Computed values

CrFe2Rh in I4/mmm; PBEsol+SOC (remark: doubtful); net moment 2.41 μB/formula unit
La₂MgS₄ in Fd-3m; HSE; magnetic moment 0.00 μB/formula unit
Bi₂Cu₂O₅ in Pna2₁; r2SCAN+rVV10; magnetic moment 0.00 μB per formula unit
calcite-type AlBO3 in R-3c; HSE06+D3; total spin moment 0.00 μB/formula unit
TiCoRhPt in Pmmm; r²SCAN; total magnetic moment per formula unit 1.66 μB
Ni2MnGa in I4/mmm; PBEsol+SOC; magnetic moment 4.02 μB per formula unit
Sr₅PbB₂N₄ in I4/mmm; r2SCAN+rVV10; magnetic moment 0.00 μB/formula unit
double perovskite LiLa₂OsO₆; GGA-PBEsol (remark: other calculations of this phase find no net moment); magnetic moment per formula unit 3.0 μB
Cs₂TcF₇ in C2/c; r²SCAN; net magnetic moment 0.00 μB per formula unit
Cs₂KCu₄₄Ag₆ in P-3m1; r²SCAN; total magnetic moment per formula unit 0.00 μB
FeSe in Cmme; HSE03; total spin moment 0.00 μB per formula unit
LiTa3O8 in C2/c; r2SCANh; magnetic moment per formula unit 0.00 μB
Fe₆Co₄NiPt in C2/m; WC (remark: another spin order may be lower); total spin moment 23.05 μB/formula unit
CePt in Cmcm; r²SCAN; total spin moment 0.83 μB per formula unit
InSeCl in P-3m1; r2SCAN+rVV10; total spin moment 0.00 μB per formula unit
RbAgYBr6 in C2; r2SCAN+rVV10; magnetic moment per formula unit 0.00 μB
Tl₃TaS₄ in I-43m; GGA-PBE; net moment 0.00 μB/formula unit
Ca(OH)₂ in P2₁/c; r²SCAN; magnetic moment per formula unit 0.00 μB
Nd₂GeBr₂ in P-3m1; HSE06+D3 (remark: 4f moments left out); total spin moment per formula unit 0.00 μB
K₃La₃Te₂S₄ in R-3m; r²SCAN; net moment 0.00 μB per formula unit
Fe₃Co in Pmma; DFT-LDA; net magnetic moment 8.71 μB/formula unit
CuGa₅Te₈ in P-42m; r2SCAN+rVV10; magnetic moment 0.00 μB per formula unit
Y₇CdGa₁₆ in P6/mmm; r²SCAN; magnetic moment 0.00 μB/formula unit
CrNi₃ in P-6m2; GGA-PBEsol (remark: another spin order may be lower); total magnetic moment 0.75 μB/formula unit
CaMgS2 in P3m1; r2SCAN+rVV10; magnetic moment 0.00 μB per formula unit
HfTa2C3 in P-3m1; GGA-PBEsol; net moment 0.00 μB/formula unit
FePd₃ in P4/mmm; r2SCAN-L; net magnetic moment 0.00 μB per formula unit
Zr₂NbH₆ in I4/mmm; r²SCAN; magnetic moment per formula unit 0.00 μB
CrAl₃₁Bi₁₆Sb₁₆ in C2; r2SCAN+rVV10; net moment 0.00 μB/formula unit
Ac₂O₃ in Pnma; r2SCAN+rVV10; total magnetic moment per formula unit 0.00 μB
CeMn₃B₂ in P6/mmm; GGA-PBEsol (remark: another spin order may be lower); net magnetic moment per formula unit 3.90 μB
ZnBeF₄ in I4₁/a; r2SCAN+rVV10; net moment 0.00 μB/formula unit